Calculated properties

Task: estimate the HSE06 without spin-orbit coupling, averaged at 300 K, over all directions result for AuSiP (space group No. 160) (carriers: holes).
Answer: mean hole mass in HSE06 without spin-orbit coupling 0.31 mₑ